Simulation summary

Crystal & Symmetry & System & Functional & Remark & Median energy of the optical transitions [eV] \\
\hline
wurtzite GaAs & P63mc & +5.4% shear strain between [0001] and [1-100] & v2-sregTM & - & 3.877 \\
Sr2FeAsO6 & I4/m & spins alternating (001) planes & GW (G₀W₀@r2SCAN) & doubtful: differences from other cells or methods may come from unequal k-meshes, smearings or other settings & 8.429 \\
SrH₂F₄ & Fddd & - & r2SCAN & - & 17.54 \\
Ag₃K₃SbAs & R3m & under 3 GPa & r2SCAN & - & 3.110 \\